non-crystalline Ti₀.₃₃Bi₀.₃₁Ta₀.₂₄La₀.₁₂O₁.₉; r2SCAN+rVV10 (remark: a learned potential made the glass); density: 7.06 g/cm³
Al₄CoGe₂La₂ [I4/mmm]; r2SCAN; interband ε2 (3 eV): 19; interband ε2 (5 eV): 10
CoO₈P₂Sr [C2/m]; r2SCAN+U; gap slope with pressure: -4.2 meV/GPa; computed gap slope with log volume: 0.32 eV; log moment slope with log volume: 1.54; hydrostatic bulk modulus: 76.3 GPa
PtS₈TiZr₂ [P2/m], +1.2% axial strain in the [010] direction; LDA; computed smallest direct gap: 0.505 eV